DFT results

1T-PdSe2 in P-3m1, +2.4% uniaxial strain along [0001]
functional: WC
calculated band gap: 0.0 eV
experimental value: unstrained PdSe2 (Pbca): band gap = 0.4 eV (thermal gap)

orthorhombic Ba2OS in Pmn21
functional: HSE06 hybrid DFT
calculated band gap: 3.3 eV